First-principles data

| Formula | Symmetry | Method | Bulk modulus [GPa] |
|---|---|---|---|
| La-Mg-Pd-Pt compound La3Mg3PdPt2 | P-62m, No. 189 | r²SCAN | 71 |